| Crystal | Space group | Functional | Centroid of the Cs-projected phonon DOS [1/cm] | Centroid of the K-projected phonon DOS [1/cm] | Centroid of the C-projected phonon DOS [1/cm] | Centroid of the N-projected phonon DOS [1/cm] |
|---|---|---|---|---|---|---|
| CsKC4N6 | C2/c, no. 15 | r²SCAN | 53 | 111 | 829 | 550 |